compound & space group & case & functional & result \\
\hline
hexagonal Ti3Mo3Ge2Si & No. 189 & +1% uniaxial strain along [0001] & DFT (r2SCAN) & wavenumber of the lowest-lying optical phonon at the Brillouin zone centre (negative if imaginary) 122.7 cm⁻¹ \\
monoclinic Ba2AsTe4 & No. 11 & - & r2SCAN+rVV10 & bulk modulus B0 28 GPa \\
trigonal Cs2AgRuCl6 & No. 164 & - & hybrid DFT (HSE06) & computed electronic band gap 1.7 eV \\
Ni6Pt & C2/m & - & DFT (r2SCAN) & N(EF) 1.23 per eV per atom \\
tetragonal InPdCu2Sn8 & No. 139 & - & MACE-MPA-0 (machine-learned potential) & c44 4.68 GPa; polycrystalline Poisson's ratio ν (Hill average) 0.435; longitudinal acoustic velocity (polycrystalline average) 3.113 km/s; transverse sound velocity vt of the polycrystalline aggregate 1.057 km/s; Debye temperature from elastic constants 121.9 K \\
hexagonal vanadium digermanide (VGe2) & No. 180 & - & DFT (r2SCAN) & frequency of the highest phonon mode 298 cm⁻¹; average phonon wavenumber 194 cm⁻¹; TD derived from the average phonon frequency 372 K; largest phonon band gap 0 cm⁻¹; zero-point energy (ZPE) 36.0 meV/atom; constant-volume specific heat (Cv, 298 K) 0.353 J/g·K \\
tetragonal BaPd2Ga2 & No. 139 & - & DFT (r2SCAN) & volume 22 Å^3/atom \\
monoclinic NaO2Cl & No. 15 & -0.5% uniaxial strain along [001] & DFT (PBEsol) & wavenumber of the lowest-lying optical phonon at the Brillouin zone centre (negative if imaginary) 67.18 cm⁻¹; average ε∞ 2.685; mean long-wavelength refractive index 1.639 \\